Computed values

| Formula | System | Theory | Remark | Effective correlation energy U (charge 0) [eV] |
|---|---|---|---|---|
| amorphous Si0.4N0.4O0.2 | substitutional sulfur impurity at the nitrogen site, site-averaged | HSE06 | this method failed its lab check in oxides; a learned potential made the glass | -1.16 |
| amorphous LaAlO3 | C on Al's site, mean over sites | HSE06 | this method failed its lab check; a learned potential made the glass | -1.30 |